Simulation summary

half-Heusler TiPdSn by r2SCAN+SOC (remark: The undoped crystal's own electrons and holes change the coefficient by 10 μV/K or more up to 10¹⁹ per cm³ at 600 K and up to 10²⁰ at 900 K, and the second set's often at heavier doping and lower temperature too. Those values, of which some even have their sign reversed, hang on the gap, and on giving electrons and holes the same relaxation time. HSE06 gives these bands a gap of 0.71 eV) -> undoped Seebeck coefficient with scattering by density of states (300 K) -327 μV/K, undoped Seebeck coefficient with scattering by density of states (600 K) -162 μV/K, undoped Seebeck coefficient with scattering by density of states (900 K) -81 μV/K
K2UO4 (No. 139) by r2SCAN+SOC -> undoped Seebeck coefficient with scattering by density of states (900 K) 854 μV/K
Ag2Mo2O7 (No. 2) by r2SCAN+SOC -> undoped Seebeck coefficient with scattering by density of states (900 K) -414 μV/K
Cu3Mg2SbO6 (No. 167) by r2SCAN+SOC (remark: The undoped crystal's own electrons and holes change the coefficient by 10 μV/K or more up to 10¹⁸ per cm³ at 900 K, and the second set's often at heavier doping and lower temperature too. Those values hang on the gap, and on giving electrons and holes the same relaxation time. r2SCAN usually makes a gap too narrow. HSE06 gives these bands a gap of 2.50 eV) -> undoped Seebeck coefficient with scattering by density of states (900 K) -776 μV/K
OsSi2 (C2/m) by r2SCAN+SOC (remark: The undoped crystal's own electrons and holes change the coefficient by 10 μV/K or more up to 10²⁰ per cm³ at 300 K, up to 10²⁰ at 600 K and up to 10²¹ at 900 K, and the second set's often at heavier doping and lower temperature too. Those values hang on the overlap, and on giving electrons and holes the same relaxation time. HSE06 gives these bands a gap of 0.24 eV) -> undoped Seebeck coefficient with scattering by density of states (300 K) 6 μV/K, undoped Seebeck coefficient with scattering by density of states (600 K) 16 μV/K, undoped Seebeck coefficient with scattering by density of states (900 K) 25 μV/K
AgCdAlTe3 (No. 8) by HSE06+SOC -> undoped Seebeck coefficient with scattering by density of states (600 K) -995 μV/K, undoped Seebeck coefficient with scattering by density of states (900 K) -660 μV/K
TiRuGe (No. 46) by r2SCAN+SOC (remark: The undoped crystal's own electrons and holes change the coefficient by 10 μV/K or more up to 10²¹ per cm³ at 300 K, up to 10²¹ at 600 K and up to 10²¹ at 900 K, and the second set's often at heavier doping and lower temperature too. Those values, of which some even have their sign reversed, hang on the overlap, and on giving electrons and holes the same relaxation time. HSE06 gives these bands no gap) -> undoped Seebeck coefficient with scattering by density of states (300 K) 10 μV/K, undoped Seebeck coefficient with scattering by density of states (600 K) -2 μV/K, undoped Seebeck coefficient with scattering by density of states (900 K) -10 μV/K
InSe3 (No. 1) by r2SCAN+SOC (remark: The undoped crystal's own electrons and holes change the coefficient by 10 μV/K or more up to 10¹⁹ per cm³ at 900 K, and the second set's often at heavier doping and lower temperature too. Those values, of which some even have their sign reversed, hang on the gap, and on giving electrons and holes the same relaxation time. r2SCAN usually makes a gap too narrow. HSE06 gives these bands a gap of 1.40 eV) -> undoped Seebeck coefficient with scattering by density of states (600 K) -738 μV/K, undoped Seebeck coefficient with scattering by density of states (900 K) -496 μV/K
Sn3TeSeS (P21/m) by r2SCAN+SOC (remark: The undoped crystal's own electrons and holes change the coefficient by 10 μV/K or more up to 10¹⁹ per cm³ at 600 K and up to 10¹⁹ at 900 K, and the second set's often at heavier doping and lower temperature too. Those values, of which some even have their sign reversed, hang on the gap, and on giving electrons and holes the same relaxation time. r2SCAN usually makes a gap too narrow. HSE06 gives these bands a gap of 0.54 eV) -> undoped Seebeck coefficient with scattering by density of states (300 K) -461 μV/K, undoped Seebeck coefficient with scattering by density of states (600 K) -307 μV/K, undoped Seebeck coefficient with scattering by density of states (900 K) -230 μV/K
TlLuS2 (No. 166) by r2SCAN+SOC -> undoped Seebeck coefficient with scattering by density of states (900 K) 674 μV/K
BaYCuSeS2 (No. 63) by r2SCAN+SOC -> undoped Seebeck coefficient with scattering by density of states (900 K) -641 μV/K
HgCd3S4 (No. 31) by r2SCAN+SOC -> undoped Seebeck coefficient with scattering by density of states (900 K) -631 μV/K
Ba4O3 (P-43m) by HSE06+SOC -> undoped Seebeck coefficient with scattering by density of states (300 K) -96 μV/K, undoped Seebeck coefficient with scattering by density of states (600 K) -76 μV/K, undoped Seebeck coefficient with scattering by density of states (900 K) -59 μV/K
K3AuGe4 (No. 59) by r2SCAN+SOC (remark: The undoped crystal's own electrons and holes change the coefficient by 10 μV/K or more up to 10¹⁸ per cm³ at 900 K, and the second set's often at heavier doping and lower temperature too. Those values hang on the gap, and on giving electrons and holes the same relaxation time. r2SCAN usually makes a gap too narrow. HSE06 gives these bands a gap of 1.13 eV) -> undoped Seebeck coefficient with scattering by density of states (600 K) -143 μV/K, undoped Seebeck coefficient with scattering by density of states (900 K) -45 μV/K
SbS (No. 164) by HSE06+SOC -> undoped Seebeck coefficient with scattering by density of states (300 K) -151 μV/K, undoped Seebeck coefficient with scattering by density of states (600 K) -103 μV/K, undoped Seebeck coefficient with scattering by density of states (900 K) -77 μV/K
BaSrMgSb2 (No. 36) by HSE06+SOC -> undoped Seebeck coefficient with scattering by density of states (600 K) -300 μV/K, undoped Seebeck coefficient with scattering by density of states (900 K) -281 μV/K
CdGa4Sb4Se (No. 160) by HSE06+SOC -> undoped Seebeck coefficient with scattering by density of states (300 K) -974 μV/K, undoped Seebeck coefficient with scattering by density of states (600 K) -495 μV/K, undoped Seebeck coefficient with scattering by density of states (900 K) -331 μV/K
calcium-intercalated graphite (CaC6) by HSE06+SOC -> undoped Seebeck coefficient with scattering by density of states (300 K) -2 μV/K, undoped Seebeck coefficient with scattering by density of states (600 K) -5 μV/K, undoped Seebeck coefficient with scattering by density of states (900 K) -7 μV/K
Nd2O2Te (I4/mmm) by r2SCAN+SOC -> undoped Seebeck coefficient with scattering by density of states (900 K) 687 μV/K
ZnInGaO4 (No. 63) by r2SCAN+SOC -> undoped Seebeck coefficient with scattering by density of states (900 K) -850 μV/K
ZnIn3AsSe4 (No. 1) by HSE06+SOC -> undoped Seebeck coefficient with scattering by density of states (900 K) -870 μV/K
GeSb2Te4 (No. 55) by r2SCAN+SOC (remark: The undoped crystal's own electrons and holes change the coefficient by 10 μV/K or more up to 10¹⁸ per cm³ at 300 K, up to 10²⁰ at 600 K and up to 10²⁰ at 900 K, and the second set's often at heavier doping and lower temperature too. Those values, of which some even have their sign reversed, hang on the gap, and on giving electrons and holes the same relaxation time. r2SCAN usually makes a gap too narrow. HSE06 gives these bands a gap of 0.38 eV) -> undoped Seebeck coefficient with scattering by density of states (300 K) -268 μV/K, undoped Seebeck coefficient with scattering by density of states (600 K) -138 μV/K, undoped Seebeck coefficient with scattering by density of states (900 K) -92 μV/K
Zr2SeS3 (C2/m) by HSE06+SOC -> undoped Seebeck coefficient with scattering by density of states (600 K) 105 μV/K, undoped Seebeck coefficient with scattering by density of states (900 K) -78 μV/K
Zr3Ni4Sb2As2 (No. 121) by r2SCAN+SOC (remark: The undoped crystal's own electrons and holes change the coefficient by 10 μV/K or more up to 10¹⁸ per cm³ at 600 K and up to 10²⁰ at 900 K, and the second set's often at heavier doping and lower temperature too. Those values, of which some even have their sign reversed, hang on the gap, and on giving electrons and holes the same relaxation time. r2SCAN usually makes a gap too narrow. HSE06 gives these bands a gap of 0.75 eV) -> undoped Seebeck coefficient with scattering by density of states (300 K) -899 μV/K, undoped Seebeck coefficient with scattering by density of states (600 K) -422 μV/K, undoped Seebeck coefficient with scattering by density of states (900 K) -286 μV/K
Yb4As2O (I4/mmm) by r2SCAN+SOC (remark: The undoped crystal's own electrons and holes change the coefficient by 10 μV/K or more up to 10²¹ per cm³ at 300 K, up to 10²¹ at 600 K and up to 10²¹ at 900 K, and the second set's often at heavier doping and lower temperature too. Those values, of which some even have their sign reversed, hang on the overlap, and on giving electrons and holes the same relaxation time. r2SCAN can close a real gap; The holes are so heavy that they may hop rather than move in bands, which the calculation assumes) -> undoped Seebeck coefficient with scattering by density of states (300 K) -122 μV/K, undoped Seebeck coefficient with scattering by density of states (600 K) -98 μV/K, undoped Seebeck coefficient with scattering by density of states (900 K) -71 μV/K
Ba2MgSbAs (No. 36) by r2SCAN+SOC (remark: The undoped crystal's own electrons and holes change the coefficient by 10 μV/K or more up to 10¹⁸ per cm³ at 900 K, and the second set's often at heavier doping and lower temperature too. Those values hang on the gap, and on giving electrons and holes the same relaxation time. r2SCAN usually makes a gap too narrow. HSE06 gives these bands a gap of 1.24 eV) -> undoped Seebeck coefficient with scattering by density of states (600 K) -513 μV/K, undoped Seebeck coefficient with scattering by density of states (900 K) -425 μV/K
AgAlSiTe4 (No. 82) by r2SCAN+SOC -> undoped Seebeck coefficient with scattering by density of states (600 K) -430 μV/K, undoped Seebeck coefficient with scattering by density of states (900 K) -464 μV/K
Ba2ZnSbP (No. 11) by r2SCAN+SOC (remark: The undoped crystal's own electrons and holes change the coefficient by 10 μV/K or more up to 10¹⁸ per cm³ at 600 K and up to 10¹⁹ at 900 K, and the second set's often at heavier doping and lower temperature too. Those values hang on the gap, and on giving electrons and holes the same relaxation time. r2SCAN usually makes a gap too narrow. HSE06 gives these bands a gap of 0.92 eV) -> undoped Seebeck coefficient with scattering by density of states (600 K) 512 μV/K, undoped Seebeck coefficient with scattering by density of states (900 K) 346 μV/K
ThGeS (No. 139) by r2SCAN+SOC (remark: The undoped crystal's own electrons and holes change the coefficient by 10 μV/K or more up to 10²¹ per cm³ at 300 K, up to 10²¹ at 600 K and up to 10²¹ at 900 K, and the second set's often at heavier doping and lower temperature too. Those values hang on the overlap, and on giving electrons and holes the same relaxation time. r2SCAN can close a real gap. HSE06 gives these bands no gap) -> undoped Seebeck coefficient with scattering by density of states (300 K) 37 μV/K, undoped Seebeck coefficient with scattering by density of states (600 K) 52 μV/K, undoped Seebeck coefficient with scattering by density of states (900 K) 55 μV/K
CaAg2O4 (No. 88) by r2SCAN+SOC (remark: The undoped crystal's own electrons and holes change the coefficient by 10 μV/K or more up to 10¹⁸ per cm³ at 900 K, and the second set's often at heavier doping and lower temperature too. Those values hang on the gap, and on giving electrons and holes the same relaxation time. r2SCAN usually makes a gap too narrow. HSE06 gives these bands a gap of 2.48 eV) -> undoped Seebeck coefficient with scattering by density of states (900 K) -727 μV/K
antiperovskite Ba3SnO by r2SCAN+SOC (remark: The undoped crystal's own electrons and holes change the coefficient by 10 μV/K or more up to 10¹⁹ per cm³ at 300 K, up to 10²⁰ at 600 K and up to 10²⁰ at 900 K, and the second set's often at heavier doping and lower temperature too. Those values hang on the overlap, and on giving electrons and holes the same relaxation time. r2SCAN can close a real gap. HSE06 gives these bands a gap of 0.04 eV) -> undoped Seebeck coefficient with scattering by density of states (300 K) 45 μV/K, undoped Seebeck coefficient with scattering by density of states (600 K) 61 μV/K, undoped Seebeck coefficient with scattering by density of states (900 K) 53 μV/K
Sn2Se3S (P-1) by HSE06+SOC -> undoped Seebeck coefficient with scattering by density of states (600 K) -896 μV/K, undoped Seebeck coefficient with scattering by density of states (900 K) -621 μV/K